First-principles data

Calculations on tetragonal Ti4Mn3Ga (P4/mmm) with DFT-r2SCAN yield a shortest Ti–Mn bond length of 2.54 Å and a shortest Ti–Ga bond length of 2.72 Å.